Computed values

crystal, space group, system, functional, remark, calculated bandgap [eV]
Rb2Tm2NpS6, C2/m, -, r2SCAN+rVV10, 4f levels left out, 1.52
MnNi5, Cmmm, -, r2SCAN meta-GGA, -, 0.00
Gd8Sn3O8, C2/m, -, HSE06 hybrid DFT, -, 0.00
K2AlH5, P4/mmm, -, HSE06 hybrid DFT, -, 3.28
Sc3GaSe3S3, R3, fixed Sc3InSe3S3 cell, HSE06 hybrid DFT, -, 1.68
PdNiCuSn, Pmmm, -, HSE06 hybrid DFT, -, 0.00
BaSr3Ni4Si4, I4mm, "ε_biax = +2.25% in the (100) plane, all other strains zero", HSE06 hybrid DFT, -, 0.00
MgZn4SSe4, R3m, under 1.5 GPa, HSE06 hybrid DFT, -, 2.68
ReGaSi, P4/nmm, -, DFT (PBEsol), doubtful: the gap is so narrow that the bands may be crossed or inverted, 0.12
zinc nitrate, R3, -, HSE06 hybrid DFT, -, 3.52
aluminum monotelluride, C2/m, -, HSE06 hybrid DFT, -, 1.53
Ca3LaMnBi5, C2/m, -, r2SCAN meta-GGA, -, 0.00
Hg3SSe2, P3m1, -0.8% strain applied along the [11-20] axis, PBE0, "doubtful: the k-mesh, or the interpolation on it, may be too coarse", 0.52
C4H6N2O4, P-1, -, HSE06 hybrid DFT, -, 4.67
tricopper silicide, Pmmm, -, DFT (PBEsol), -, 0.00
C5H4LiNO3S, P-1, -, HSE06 hybrid DFT, -, 5.21